When NaMgAs (Pnma) is calculated with HSE06+D3, the unit cell volume is 242.3 Å³ and the number of formula units Z is 4.
When PtIrSi2 (Pm) is calculated with GGA-PBEsol, the unit cell volume (16 atoms) is 232.1 Å³.
When ordered Sn0.5Ge0.5C3 (P-42m) is calculated with GGA-PBEsol, the unit cell volume (8 atoms) is 76.18 Å³.
When CoPd2 (I4/mcm) is calculated with GGA-PBE, the unit cell volume (Z = 4) is 173.2 Å³.
We ran r²SCAN+rVV10 on GaH2Br5 (P1) and found that its unit cell volume (8 atoms) is 212.8 Å³.
When Au3Cd5 (I4/mcm) is calculated with r²SCAN+rVV10, the unit cell volume (32 atoms) is 619.8 Å³.
We ran PET-OMat-S (machine-learned potential) on TiV3Co4Si4 (Pm) and found that its unit cell volume (Z = 1) is 147.5 Å³ and its volume per atom is 12.29 Å³.
We ran r²SCAN on silicon dioxide (C2/m) and found that its unit cell volume is 146.7 Å³ and its number of atoms in the cell is 18.
We ran r²SCAN on Ti15TaS32 (R-3m) and found that its unit cell volume (hexagonal axes) is 2844 Å³, its number of formula units Z is 3 and its volume per atom is 19.75 Å³.
When monoclinic double perovskite strontium yttrium niobate is calculated with B3LYP, the unit cell volume is 287.2 Å³, the number of formula units Z is 2 and the volume per atom is 14.36 Å³.
When La2AgIn3 (P3m1) is calculated with GGA-PBEsol, the unit cell volume is 159.8 Å³ and the number of formula units Z is 1.
When Rh2Ti2V2N3 (P-3m1) is calculated with OFR2, the unit cell volume (9 atoms) is 96.48 Å³ and the volume per atom is 10.72 Å³.
We ran GGA-PBE on zinc-blende boron phosphide (F-43m) and found that its unit cell volume is 93.86 Å³, its number of atoms in the cell is 8 and its volume per atom is 11.73 Å³.
We ran LDA on LiAlSe2 (Aem2) and found that its unit cell volume (32 atoms) is 712.2 Å³ and its volume per atom is 22.26 Å³.
When Rb2ScAgCl6 (P4/mmm) is calculated with GGA-PBEsol, the unit cell volume (10 atoms) is 271.9 Å³.
When hexagonal indium(III) nitride is calculated with GGA-PBEsol, the unit cell volume (4 atoms) is 61.60 Å³.
When Sr2H2O2ClBr (P3m1) is calculated with r²SCAN, the unit cell volume is 154.8 Å³ and the number of atoms in the cell is 8.
We ran HSE06 on Y2TeO6 (P4_2/mnm) and found that its unit cell volume is 243.5 Å³ and its number of atoms in the cell is 18.
When Ga2PSb (I-42d) is calculated with PET-OMAD-S+D3(BJ) (machine-learned potential), the unit cell volume is 368.4 Å³ and the number of formula units Z is 4.
We ran SevenNet-l3i5 (machine-learned potential) on Nb3Mo3PtAl (R3) and found that its unit cell volume (hexagonal axes) is 398.6 Å³, its number of atoms in the cell is 24 and its volume per atom is 16.61 Å³.
When ZnHg2SeTe2 (C2) is calculated with GGA-PBEsol (remark: doubtful: it relaxed to a cell whose proportions differ from the given one's by over 8%), the unit cell volume (12 atoms) is 324.7 Å³.
We ran GGA-PBEsol on BaLaCoRuO6 (I-4) and found that its unit cell volume is 243.2 Å³ and its number of formula units Z is 2.
When Cu2Si (Cmcm) is calculated with GGA-PBEsol, the unit cell volume is 141.8 Å³, the number of formula units Z is 4 and the volume per atom is 11.81 Å³.
When carbon (P4_32_12) is calculated with AIREBO (force field) (remark: doubtful: it relaxed to a cell whose proportions differ from the given one's by over 8%), the unit cell volume is 71.53 Å³, the number of atoms in the cell is 12 and the volume per atom is 5.961 Å³.